Formula  Symmetry  Theory  Magnon bandwidth [meV]
orthorhombic ScMn2  Cmcm  r²SCAN  522
C6H4Cl2N2NiO  P2/c  r2SCAN+rVV10  30
ZrNi4As2  P42/mnm  r²SCAN  118